Computed values

According to r²SCAN, tetragonal RhNb₂(100) in I4/mcm (6.2 Å slab) has a DOS within ~0.2 eV of E_F of 1.262 states/eV per atom.